First-principles data

1. Li3Fe3NiO8 (R-3m): rSCAN (remark: other calculations of this phase find no net moment) total spin moment 14.99 μB/formula unit
2. In2SiTe5 (P42/m): r2SCAN+rVV10 net magnetic moment 0.00 μB/formula unit
3. Sc2Cd6SnC (R3m): PBEsol magnetic moment 0.00 μB/formula unit
4. La2LuCr3O9 (P63cm): r²SCAN magnetic moment 0.00 μB/formula unit
5. In2Bi (P63/mmc): r²SCAN total spin moment per formula unit 0.00 μB
6. scheelite-type CaZnF4: r²SCAN total spin moment 0.00 μB/formula unit
7. Na2ReO4F (P4222): PBE total magnetic moment 0.00 μB per formula unit
8. LuBi2O4I (P4/mmm): HSE06 magnetic moment per formula unit 0.00 μB
9. Fe2TiO5 (Pbcn): r2SCAN+U net magnetic moment 0.00 μB/formula unit
10. Sr4Ca11CdO16 (I4/mmm): r2SCAN0 net moment 0.00 μB/formula unit
11. Sr3HfMn2O9 (P4/mmm): r²SCAN (remark: not the ground state) magnetic moment per formula unit 6.13 μB
12. Lu6CuIn5O18 (Cm): r2SCANh magnetic moment 0.00 μB per formula unit
13. CsCdTl3 (I4mm): r²SCAN total magnetic moment 0.00 μB per formula unit
14. Rb5Te2Cl2 (Cmce): r2SCAN+rVV10 magnetic moment 1.00 μB per formula unit
15. Chevrel-phase YMo6Se8: r²SCAN magnetic moment 0.00 μB/formula unit
16. defect chalcopyrite CdGa2Se4: r²SCAN net moment per formula unit 0.00 μB